[DFT (r2SCAN)] rhombohedral HgPb₄Se₅ in R-3m, no. 166: unit-cell volume (hexagonal axes) = 846.6 Å³, number of formula units Z = 3
[PET-MAD-S 1.6 (machine-learned potential)] orthorhombic HgSe in Pmmn, no. 59: unit cell volume (12 atoms) = 383.0 Å³
[revM06] tetragonal LiCd₂GaSe₄ in I-4, no. 82: unit cell volume = 412.6 Å³, number of atoms in the cell = 16
[DFT (r2SCAN)] tetragonal Y₃Sn in I-4, no. 82: volume of the unit cell = 986.6 Å³, number of atoms in the cell = 32, volume per atom = 30.83 Å³
[DFT (r2SCAN)] fluorite-type ScH2 in Fm-3m: cell volume = 108.1 Å³, number of atoms in the cell = 12
[PET-OMAD-S+D3(BJ) (machine-learned potential)] P2-NaCoO₂ in P6₃/mmc, no. 194: unit-cell volume (8 atoms) = 72.91 Å³
[DFT (LDA)] Nb4InAlC2 in P-6m2: cell volume = 117.5 Å³, number of atoms in the cell = 8
[DFT (r2SCAN)] Tm2Cr2C3 in C2/m: unit cell volume = 181.3 Å³, number of atoms in the cell = 14
[PET-MAD-S 1.6 (machine-learned potential)] monoclinic ScPd₈ in C2/m, no. 12: cell volume = 275.8 Å³, number of formula units Z = 2, volume per atom = 15.32 Å³
[DFT (r2SCAN)] orthorhombic Cr₆Rh₅Ir in Immm, no. 71: cell volume = 326.6 Å³, number of atoms in the cell = 24
[DFT (r2SCAN)] orthorhombic Ag₂UW₂O₁₀ in Pnma, no. 62: unit cell volume = 808.8 Å³, number of atoms in the cell = 60
[TPSS] hexagonal TiSn in P6/mmm, no. 191 (remark: doubtful): volume of the conventional unit cell (6 atoms) = 133.8 Å³
[DFT (PBEsol)] orthorhombic ZrCoSi₃ in Cmmm, no. 65: conventional cell volume = 293.3 Å³, number of atoms in the cell = 20, volume per atom = 14.67 Å³
[DFT (r2SCAN)] Mn6Si5 in Ibam: cell volume (Z = 4) = 542.1 Å³, volume per atom = 12.32 Å³
[MACE-MPA-0 (machine-learned potential)] monoclinic In₃Ga₂AlN₆ in Cm, no. 8: volume of the unit cell (24 atoms) = 325.5 Å³, volume per atom = 13.56 Å³
[RPBE] WGe in P-6m2: unit cell volume (2 atoms) = 32.72 Å³